Computed values

AuCu3-type LaTl₃ was studied in GGA-PBE, where its theoretical band gap equals 0.00 eV. As measured, it has a band gap of 0 eV (AuCu3 type, a metal, no gap). The (101̄0) face of 2H-silicon carbide (#186) (slab thickness 13.3 Å, H-passivated) was studied in GGA-PBEsol, where its theoretical band gap equals 2.46 eV. In the lab, bulk SiC (2H, P63mc) shows a band gap of 3.3 eV (298 K, indirect, approximate). Within HSE, AgCdI3 (Cc) is found to have a theoretical band gap of 2.92 eV. Within r²SCAN, In₃O₄ (#227) is found to have a theoretical band gap of 0.00 eV. Within PW91+SOC, alpha-tin (ε_[111] = -1%, uniaxial) is found to have a theoretical band gap of 0.00 eV. When unstrained Sn (α (gray tin), Fd-3m) is measured, the band gap is 0.0 eV (zero-gap). Within HSE, K₂V(BO₃)₂ (#166) is found to have a theoretical band gap of 2.81 eV. Within HSE, PbBeGeO4 (Cm) is found to have a theoretical band gap of 5.16 eV. Within vdW-DF2, AlInN2 (R-3m) (on the lattice of ScInN2) (remark: doubtful: the gap is so narrow that the bands may be crossed or inverted) is found to have a theoretical band gap of 0.03 eV. Experiment gives Al0.5In0.5N (alloy, wurtzite, P63mc) an optical gap of 2.56 eV (film, sputtered on sapphire, degenerate n-type 10^20-10^21 cm-3, Burstein-Moss shifted).